DFT results

[DFT (r2SCAN)] orthorhombic Sc2ZrPd4Ge4 [Immm]: mean atoms-in-molecules (AIM) charge on Sc = 1.61 e, mean atoms-in-molecules (AIM) charge on Zr = 1.59 e, mean atoms-in-molecules (AIM) charge on Pd = -0.71 e, mean atoms-in-molecules (AIM) charge on Ge = -0.49 e
[r²SCAN+rVV10] strontium titanate (110) covered by lanthanum rhodate (100): work of interfacial separation = 3.28 J m-2, shortest distance across the interface = 1.93 angstrom, interface dipole = 0.263 eV
[EAM (force field)] tetragonal Ta3Ag2 [I4/mmm] (remark: doubtful: it relaxed to a cell whose proportions differ from the given one's by over 8%): c44 = 73.95 GPa, VRH Poisson's ratio = 0.350, polycrystalline longitudinal sound velocity = 3.818 km/s, shear sound speed (polycrystalline) = 1.833 km/s, Debye temperature ΘD from the average sound velocity = 232.9 K
[r²SCAN+rVV10 with HSE06 band edges] MgCdTeSe [R3m], F on Te's site, in the growth that favours it most: formation energy (charge +1, Fermi level at VBM) = 1.17 eV, formation energy (charge 0, Fermi level at VBM) = 2.25 eV, formation energy (charge -1, Fermi level at VBM) = 2.83 eV, formation energy (charge -2, Fermi level at VBM) = 5.24 eV